Computed values

r2SCAN+rVV10 predicts that melt-quenched amorphous La₂O₃-Al₂O₃-GeO₂ (32.8 mol% La₂O₃ and 31.1 mol% Al₂O₃, balance GeO₂) (remark: a learned potential made the glass) has a ⟨Z*⟩ of Al of 2.68 e, a ⟨Z*⟩ of Ge of 3.23 e, a ⟨Z*⟩ of La of 4.01 e and a ⟨Z*⟩ of O of -2.07 e.

r2SCAN meta-GGA predicts that Sr₂SbF in P4₂/mmc, tetragonal has an E_form of -2.3 eV atom⁻¹.

r2SCAN meta-GGA gives Ti₃Co₂Pt in P4/mmm, tetragonal a resistivity–mean free path product along the worst axis of 20.5 ×10⁻¹⁶ Ω m² and a transport spin polarization Pt of 7 %.

r2SCAN+SOC predicts that Rb3BAsP in Cc has a SOC-induced valence-band spin splitting of 0.00 meV and an energy separation of the spin-split conduction bands of 0.00 meV.

r2SCAN meta-GGA predicts that YPd₆Ge in P4/mmm, tetragonal has a ⟨V_Bader⟩(Y) of 13.1 Å^3, a ⟨V_Bader⟩(Pd) of 16.9 Å^3 and a ⟨V_Bader⟩(Ge) of 13.6 Å^3.

HSE06 hybrid DFT predicts that Ag2CdTiS4 in Pmn21 has a frequency of the highest optical mode at Γ calculated with the HSE06 hybrid functional, neglecting LO–TO splitting of 428 cm⁻¹, a band strength A of the most intense infrared absorption with the HSE06 hybrid functional of 888 km/mol per formula unit, a volume-normalized sum of all IR mode intensities calculated with HSE06 of 15.84 km/mol per Å³ and a HSE06 intensity of the strongest IR band as a share of the total IR intensity of 30 %.

r2SCAN meta-GGA gives MgGa₂SiN₄ in I-42m, tetragonal an a-axis lattice constant of 4.538 Å, a c-axis lattice parameter of 8.505 Å, a density ρ of 4.700 g/cc, an avg. NN distance rNN of 1.841 Å and a smallest interatomic separation of 1.752 Å.

r2SCAN+rVV10 predicts that Pb₃EuCl₈ in R-3m, rhombohedral has an absolute value of the spin moment μS at the Eu site (SOC included) of 6.76 Bohr magnetons and a total spin magnetic moment with spin-orbit coupling of 6.88 μB per formula unit.

HSE06 hybrid DFT gives Ba₆AlSbAs in P-6, hexagonal (remark: doubtful: it includes the strain energy of another functional's geometry) an E_form of -0.7 eV atom⁻¹.

r2SCAN shifted to the HSE06 gap gives Cu₅O₄(AsO₄)₂ in P-1, triclinic a n∞ of 2.67, an electronic part of the relative permittivity (εel) of 7.11, a RI at 589 nm of 3.62, a birefringence Δn at long wavelengths of 0.532, a 589 nm birefringence of 1.251 and an absorption threshold for vertical transitions at α = 1 μm⁻¹ of 1.91 eV.

r2SCAN+rVV10 gives KCu₂TaSe₄ in Ama2, orthorhombic an effective mass of electrons of 1.60 m0.

r2SCAN with HSE06 band edges predicts that interstitial Be in MgBeSe2 in I-42d (in the growth that favours it most) has a defect formation energy with EF halfway between the VBM and CBM of 2.02 eV.